First-principles data

Calculations on In5CuNi35Ta5Te4 (Amm2, No. 38) with DFT-r2SCAN yield a unit cell volume (100 atoms) of 1328 Å³.
With DFT-HSE06, we obtain for AlGa2CdBa (I-4m2, No. 119) a unit cell volume (10 atoms) of 238.5 Å³ and a volume per atom of 23.85 Å³.
Calculations on Cs3NiO3 (Pbca) with r2SCAN+U yield a unit cell volume of 1292 Å³, a number of formula units Z of 8 and a volume per atom of 23.07 Å³.
With DFT-PBEsol, we obtain for ZnZrMg (P4/nmm, No. 129) a unit cell volume (6 atoms) of 114.5 Å³ and a volume per atom of 19.08 Å³.
Calculations on Ni2TiP2 (I4/mmm, No. 139) with PET-OMat-S (machine-learned potential) yield a unit cell volume (10 atoms) of 123.4 Å³.
With DFT-r2SCAN, we obtain for SnHf3N (Cmcm, No. 63) a unit cell volume (Z = 4) of 351.6 Å³.
Calculations on MnTe2 (Fd-3m, No. 227) with rev-vdW-DF2 yield a unit cell volume of 1228 Å³ and a number of atoms in the cell of 48.
With PET-OMat-S (machine-learned potential), we obtain for WTi2Si3C6 (P3m1, No. 156) a unit cell volume of 142.1 Å³ and a number of formula units Z of 1.